| crystal | space group | method | remark | result |
|---|---|---|---|---|
| NaZnIn3Bi4 | P-43m | r2SCAN+rVV10 | - | magnetic moment per formula unit 0.00 μB |
| Mg2RhH5 | I4mm | r²SCAN | - | total spin moment 0.00 μB/formula unit |
| BiSbF | P-1 | r2SCAN+rVV10 | - | total magnetic moment 0.00 μB/formula unit |
| In2Te2Se | R-3m | r²SCAN | - | total spin moment 0.00 μB per formula unit |
| BaBi2O6 | P-31m | PBE0 | - | magnetic moment per formula unit 0.00 μB |
| Ni2(SeO3)ClF | P2_12_12_1 | r²SCAN | - | total spin moment per formula unit 0.00 μB |
| Er3Pt4 | R-3 | r²SCAN | 4f moments left out | magnetic moment 0.00 μB/formula unit |
| YInF6 | R-3 | r2SCAN+rVV10 | - | M_tot per f.u. 0.00 μ_B |
| LiLuO2 | I4_1/amd | GGA-PBE | - | total spin moment per formula unit 0.00 μB |
| Cr3C | Cmcm | r²SCAN | - | total spin moment 0.00 μB per formula unit |
| chalcopyrite MgSiP2 | - | r2SCANh | - | magnetic moment 0.00 μB per formula unit |
| Rh2FeSn | I4/mmm | r²SCAN | - | M_tot 4.13 μB per formula unit |
| ZnSeO3 | Pnma | r2SCAN+rVV10 | - | total magnetic moment 0.00 μB/formula unit |
| Ca4P2Se | I-42d | r²SCAN | - | net moment 0.00 μB/formula unit |
| YCu2O4 | I4_1/a | r²SCAN | other calculations of this phase find no net moment | magnetic moment 1.00 μB/formula unit |
| Sr2VSbO6 | P4/mmm | LAK | another spin order may be lower | magnetic moment 2.0 μB per formula unit |
| SrPaCl6 | R-3 | r2SCAN+rVV10 | the magnetic order is undecided | total magnetic moment 1.00 μB/formula unit |
| Cd2CrO4 | I4/mmm | GGA-PBE | another spin order may be lower | total spin moment per formula unit 1.94 μB |
| KTbCr2O8 | P2_12_12_1 | r²SCAN | 4f moments left out | total magnetic moment 0.00 μB/formula unit |
| Na2SiSe3 | C2 | r²SCAN | - | magnetic moment per formula unit 0.00 μB |
| Cd2(O2)F2 | P2_1/c | r²SCAN | - | net magnetic moment 0.00 μB per formula unit |
| IrCuAl2 | Fm-3m | r²SCAN | - | total magnetic moment per formula unit 0.00 μB |
| Ba2La3Ni3Si4 | P-62m | GGA-PBE | - | net magnetic moment 0.00 μB/formula unit |
| MgMn2Se3 | Cmcm | GGA-PBE | - | magnetic moment 0.00 μB/formula unit |
| CsRbCu2Se2 | P2_1/m | r2SCAN+rVV10 | - | M_tot 0.00 μB per formula unit |
| V4Fe5Ga | P4/mmm | r²SCAN | doubtful; other calculations of this phase find no net moment | net magnetic moment 4.70 μB per formula unit |
| Tl3TaO4 | P6_3 | r²SCAN | - | total spin moment per formula unit 0.00 μB |
| Ti2Au2Cd5 | I4/mmm | GGA-PBE | - | M_tot 0.00 μB per formula unit |
| scheelite-type SrMoO4 | I4_1/a | r2SCAN+U | - | M_tot per f.u. 0.00 μ_B |
| LiNiWCl6 | P222_1 | r2SCAN+U+rVV10 | - | magnetic moment 5.00 μB/formula unit |
| NaTiBr4 | P2_1/c | r2SCAN+rVV10 | the magnetic order is undecided | magnetic moment per formula unit 1.00 μB |
| CaCo2P2 | P-3m1 | r²SCAN | - | magnetic moment 0.00 μB/formula unit |